Computed values

Q: What does r2SCAN meta-GGA give for tetragonal Pd₃ZrHf₂ [P4/mmm, tetragonal]?
A: The E_f is -0.61 eV per atom.

Task: estimate the r2SCAN meta-GGA result for monoclinic TiHfSi₄C₆ [Cm, monoclinic].
Answer: electron band mass 0.36 m_0

Task: estimate the r2SCAN+SOC result for cubic Al₈SbAs₇ [F4̄3m, cubic].
Answer: intrinsic carrier concentration at 600 K 1.4e+14 cm^-3 and intrinsic carrier concentration at 900 K 1.7e+16 cm^-3

Q: What does DFT (PBEsol) give for the neutral Cu vacancy (site 2 of 3) in tetragonal ZnCu₄Ca₂Ge₃ [P4̄m2, tetragonal] (calculated in a cell of 30 atoms)?
A: The mean outward relaxation of the nearest neighbours around the defect is -0.117 Å and the maximum host-atom displacement Δr_max is 0.152 Å.

Q: What does HSE06 hybrid DFT give for orthorhombic Al₂GaP₂N [Imm2, orthorhombic]?
A: The theoretical band gap is 1.64 eV.

Q: What does r2SCAN+rVV10 give for hexagonal AuSn(101̄0)/orthorhombic AlInN₂(010) [wurtzite (10-10)]?
A: The minimum distance across the interface d_min is 2.15 Å and the dipole potential step across the interface is 0.22 eV.

Task: estimate the r2SCAN meta-GGA result for rhombohedral GaNb₃P₆O₂₄ [R3, rhombohedral].
Answer: E_above_hull 0.0 meV/atom, atomisation energy per atom 5.81 eV per atom and crystal density 3.21 g cm⁻³

Q: What does r2SCAN meta-GGA give for La2HfFe9 [R-3m]?
A: The Fe 3d orbital occupancy per atom is 6.7 and the centre of gravity of the occupied Fe 3d states with respect to the Fermi energy is -2.57 eV.

Q: What does r2SCAN meta-GGA give for orthorhombic AlAu₄Ti [Cmmm, orthorhombic]?
A: The modulus of the aluminum nuclear quadrupole coupling e²Qq/h is 0.996 MHz and the Al NQR frequency ν_NQR (highest line) is 0.277 MHz.

Task: estimate the r2SCAN meta-GGA result for Ba3InAlGe2 [Imm2].
Answer: Re(ε) at 633 nm 8.8 and imaginary part of the dielectric function at 633 nm 15

Q: What does r2SCAN meta-GGA give for monoclinic MnLa₂C₂ [C2/m, monoclinic]?
A: The minimum Mn–C interatomic distance is 1.82 Å and the minimum La–C interatomic distance is 2.51 Å.

Q: What does r2SCAN+U give for orthorhombic CoBaCsF₆ [Imma, orthorhombic]?
A: The F 2p orbital occupancy per atom is 5.7 and the fluorine 2p band centre (filled states only, valence band top at zero) is -1.82 eV.

Q: What does r2SCAN+rVV10 give for La4Sb2AsSe [P2/m]?
A: The La 5d PDOS at E_F (states/eV/La atom) is 0.42, the La 4f PDOS at E_F (states/eV/La atom) is 0.064, the Sb 5s PDOS at E_F (states/eV/Sb atom) is 0.001, the Sb 5p PDOS at E_F (states/eV/Sb atom) is 0.078, the As 4s PDOS at E_F (states/eV/As atom) is 0.002 and the As 4p PDOS at E_F (states/eV/As atom) is 0.064.

Task: estimate the r2SCAN+U result for orthorhombic WMnO₃F₂ [Cmcm, orthorhombic].
Answer: avg. Bader vol. (Mn) 10.4 Å³, avg. Bader vol. (W) 9.0 Å³, avg. Bader vol. (O) 15.6 Å³ and avg. Bader vol. (F) 13.4 Å³

Task: estimate the r2SCAN meta-GGA result for orthorhombic Ti₄AsN₂ [Cmcm, orthorhombic].
Answer: electric field gradient (EFG) V_zz at arsenic nuclei -6.09 ×10²¹ V/m², η of the EFG at As 0.47, modulus of the arsenic nuclear quadrupole coupling e²Qq/h 45.8 MHz, As NQR frequency ν_NQR (highest line) 23.7 MHz, electric field gradient (EFG) V_zz at nitrogen nuclei -1.23 ×10²¹ V/m² and η of the EFG at N 0.71

Task: estimate the r2SCAN meta-GGA result for rhombohedral Tl₂Pd₃S₂ [R3̄m, rhombohedral].
Answer: minimum Pd–S interatomic distance 2.34 Å and minimum Pd–Tl interatomic distance 2.91 Å